Computed values

Task: estimate the r2SCAN+U result for Sr2ZnNi2(PO4)4 (P1).
Answer: P–O nearest-neighbor distance 1.50 Å, Ni–O nearest-neighbor distance 1.90 Å, Zn–O nearest-neighbor distance 1.90 Å and Sr–O nearest-neighbor distance 2.52 Å